Computed values

We ran r2SCAN+rVV10 on La3ZrBi2Sb3 (P6_3/mcm) and found that its highest plasma frequency is 4.79 eV and its ratio of the highest to the middle plasma frequency is 3.2.
We ran r2SCAN+rVV10 on Zr3Ir (I-42m) and found that its highest plasma frequency is 2.26 eV and its ratio of the highest to the middle plasma frequency is 1.2.
We ran r2SCAN+rVV10 on Zr5TlSb2 (I4/mcm) and found that its highest plasma frequency is 3.80 eV and its ratio of the highest to the middle plasma frequency is 2.2.
When PbLaYO2 (C2/m) is calculated with r2SCAN+rVV10, the highest plasma frequency is 5.83 eV and the ratio of the highest to the middle plasma frequency is 4.0.